SnCa2O4 [Pbam] / r2SCAN / r.m.s. amplitude of vibration of oxygen parallel to the a axis at 298 K: 0.074 angstrom / square root of the b-axis mean-square displacement of O at 298 K: 0.078 angstrom / 298 K rms displacement ⟨u_c²⟩^(1/2) of oxygen atoms: 0.073 angstrom
RhNa2P2 [P4/mbm] / r2SCAN / principal component of the electric field gradient at the sodium site: -1.15 ×10²¹ V/m² / electric field gradient asymmetry η at the sodium nucleus: 0.79 / magnitude of e²qQ/h at the Na site: 2.89 MHz / max. NQR freq. (Na): 1.59 MHz / principal component of the electric field gradient at the rhodium site: 5.32 ×10²¹ V/m² / electric field gradient asymmetry η at the rhodium nucleus: 0.00